Calculated properties

V₃Pd₄ in P6/mmm, #191 / OFR2 / ΔE_f: -0.17 eV per atom
Ru₄Ir₃RhCo₆ in Pm, #6 / PET-OMat-S (machine-learned potential) / ΔE_f: 0.09 eV per atom